We ran r2SCAN meta-GGA on Na₂CeAg₂S₄ (space group C2/m) and found that its VB1–VB2 splitting is 0.26 eV.
When C$_{4}$H$_{4}$F$_{3}$LiO$_{6}$S (space group P2$_{1}$/c, No. 14) is calculated with r2SCAN+rVV10, the VB1–VB2 splitting is 0.00 eV.
When CsKI2 (space group R-3m) is calculated with r2SCAN+rVV10, the VB1–VB2 splitting is 0.00 eV.
We ran r2SCAN meta-GGA on KAcZn$_{2}$H$_{8}$ (space group P$\bar{3}$, No. 147) and found that its VB1–VB2 splitting is 0.00 eV.
We ran r2SCAN+rVV10 on Cs₃Sm₂TmSe₆ (space group C2/m) and found that its VB1–VB2 splitting is 0.00 eV.
When TlAcI (space group R$\bar{3}$m, No. 166) is calculated with r2SCAN+rVV10, the VB1–VB2 splitting is 0.29 eV.
When KRhBr4 (space group C2/c) is calculated with r2SCAN+rVV10, the VB1–VB2 splitting is 0.00 eV.
We ran r2SCAN meta-GGA on Na2PdO3 (space group C2/m) and found that its VB1–VB2 splitting is 0.23 eV.
We ran r2SCAN+rVV10 on C$_{28}$H$_{32}$O$_{4}$S$_{2}$ (space group P$\bar{1}$, No. 2) and found that its VB1–VB2 splitting is 0.90 eV.
We ran r2SCAN meta-GGA on SrYCuSe3 (space group Pnma) and found that its VB1–VB2 splitting is 0.00 eV.
We ran r2SCAN meta-GGA on BaMgCr$_{2}$O$_{8}$ (space group P$\bar{3}$m1, No. 164) and found that its VB1–VB2 splitting is 0.18 eV.
We ran r2SCAN+rVV10 on NaYTeSe (space group R3m, No. 160) and found that its VB1–VB2 splitting is 0.00 eV.
When Bi2Cu2ZrO4Se2 (space group I4/mmm) is calculated with r2SCAN meta-GGA, the VB1–VB2 splitting is 0.40 eV.
When BaHgOsO$_{6}$ (space group C2, No. 5) is calculated with r2SCAN meta-GGA, the VB1–VB2 splitting is 0.19 eV.
When Ba$_{2}$SrHf$_{2}$O$_{7}$ (space group I4/mmm, No. 139) is calculated with r2SCAN meta-GGA, the VB1–VB2 splitting is 0.00 eV.
We ran r2SCAN meta-GGA on Ba$_{2}$LaAg$_{5}$S$_{6}$ (space group C2/m, No. 12) and found that its VB1–VB2 splitting is 0.23 eV.